Computed values

When amorphous Ga27Ge5Se68 is calculated with r2SCAN+rVV10 (remark: a learned potential made the glass), the mass density is 4.56 g/cm3. We ran DFT-r2SCAN on Pt2Au2ZrO5 in P21/m and found that its ρ is 11.59 g/cm3, its energy relative to competing phases is 95 meV atom⁻¹, its cohesive energy is 5.13 eV per atom and its DOS at the Fermi level is 0.09 per eV per atom.